DFT results

formula	symmetry	theory	formation energy [eV per atom]
β-UNiO4	-	r²SCAN+U+rVV10	-2.62
tetragonal Al4GaN2Sb3	I-4m2	TM	-0.13
tetragonal cesium lithium chloride (CsLi2Cl3)	P-4m2	HSE	-1.98
rhombohedral zirconium mercury selenide (ZrHgSe2)	R-3m	r²SCAN	-1.16
orthorhombic strontium silver tin sulfide (SrAg2SnS4)	I222	r²SCAN	-0.87
Ca4CoNi3Ga8	Cm	GGA-PBEsol	-0.50
tetragonal MgCa2AsN	P4/mmm	SOGGA	-1.01
tetragonal ordered PbZnSe0.5Te1.5	P-4m2	r²SCAN	-0.41
monoclinic BiSb3S4Te2	Cm	rVV10	-0.33
ZrCoAs	P4/nmm	RPA@r²SCAN	-0.22
tetragonal Hf2MoIn intermetallic	P4/mmm	HSE	-0.27
cubic VNiRuAl intermetallic	F-43m	r²SCAN	-0.54
monoclinic barium iron indium oxide (BaFe4InO7)	P21	r²SCAN+U	-1.83
Li3P	P63/mmc	HSE06+D3	-0.87
Ta3MnRu4	Pmmm	r²SCAN	-0.42
orthorhombic strontium lanthanum zinc oxide (SrLa2ZnO5)	Pbcm	r²SCAN	-2.99
orthorhombic ordered Bi2Se1.5S1.5	Pmc21	r²SCAN+rVV10	-0.44
orthorhombic MnRh4Zn3 intermetallic	Pmmm	r²SCAN	-0.44
tetragonal Ti2AgZn intermetallic	I4/mmm	r²SCAN	-0.03
tetragonal Ta5Mn4Rh intermetallic	P4/mmm	MACE-MPA-0 (machine-learned potential)	-0.29
cubic copper cobalt oxide (Cu2CoO4)	Fd-3m	r²SCAN+U	-0.92
cubic Cu6Ba8I2O15	Fm-3m	r²SCAN+U	-1.89
rhombohedral lanthanum yttrium zirconium oxide (La3YZr4O14)	R-3m	r²SCAN	-3.79
Hf2NbRh	P4/mmm	r²SCAN	-0.40